According to r²SCAN+U, TiVO4 (No. 109) (remark: the magnetic order is undecided) has a net magnetic moment of 1.00 μB/formula unit.
At the optB88-vdW level, CoNi5 (No. 12) shows a total spin moment per formula unit of 4.67 μB.